Computed values

DFT-PBEsol predicts that Co4Cu in I4/m has a volume of the unit cell of 106.6 Å³ and a number of formula units Z of 2.